Calculated properties

Formula & Space group & Functional & Density [g/cm³] & Energy above competing phases [meV/atom] & Cohesive energy [eV/atom] \\
\hline
orthorhombic Ta$_{2}$AlGaNa$_{4}$O$_{10}$ & Pmc2$_{1}$ & r2SCAN meta-GGA & 5.40 & 23 & 5.73 \\